Simulation summary

compound; space group; theory; result
ZrGe2; Fddd; r²SCAN; "average Bader volume of Zr 14.6 Å³; average Bader volume of Ge 19.8 Å³"
K3EuGe3O10H2; Pnma; r²SCAN; "average Bader volume of K 20.8 Å³; average Bader volume of Eu 15.4 Å³; average Bader volume of Ge 8.1 Å³; average Bader volume of O 18.0 Å³; average Bader volume of H 1.5 Å³"